First-principles data

At the r2SCAN+SOC level, Be(BH4)2 in C2/c shows a spin splitting ΔE$_{VB}$ of 0.00 meV, a valence-band linear Rashba/Dresselhaus spin-splitting coefficient of 0.00 eV Å, a conduction-band spin splitting of 0.00 meV and a spin-splitting coefficient α$_{CB}$ of 0.00 eV Å.

According to HSE06+SOC, electron transport in CsHgBr$_{3}$ in No. 152 has a largest ratio of power factor to scattering time at 300 K of 2.8 ×10¹⁰ W/(m K² s), a largest ratio of power factor to scattering time at 600 K of 7.8 ×10¹⁰ W/(m K² s) and a largest ratio of power factor to scattering time at 900 K of 15 ×10¹⁰ W/(m K² s).

According to DFT-PBEsol, Ba$_{3}$AlN$_{3}$ in No. 176 has a lowest zone-center optical phonon frequency (negative if imaginary) of 61.12 cm⁻¹, a κ$_{l}$,avg (300 K) of 2.397 W/mK, a lattice thermal conductivity κ$_{⊥}$ (normal to c) at 300 K of 1.803 W/mK, a κ$_{L}$,c(300 K) of 3.585 W/mK and an average lattice thermal conductivity of the isotopically pure crystal at 300 K of 2.401 W/mK.

According to DFT (r2SCAN), YAg$_{2}$AsSe$_{4}$ in No. 10 has an elastic stiffness C11 of 78.2 GPa, an elastic stiffness C12 of 45.9 GPa, an elastic stiffness C13 of 54.5 GPa, an elastic stiffness C22 of 117 GPa, an elastic stiffness C23 of 50.8 GPa and an elastic stiffness C33 of 103 GPa.

At the DD-r2SCANH+SOC level, IrSeF in No. 160 shows a calculated band gap of 2.06 eV.

According to r2SCAN+SOC, VFe4Ir in C2/m has a spin magnetisation of 1.48 T.

At the DFT (r2SCAN) level, Sc$_{3}$SiSe$_{2}$ in No. 15 shows a formation enthalpy of -1.54 eV atom⁻¹.

According to r2SCAN+rVV10 and r2SCAN, Mo3Se2S4 in P-6m2 has an effective LO phonon energy ħω_LO of 39 meV.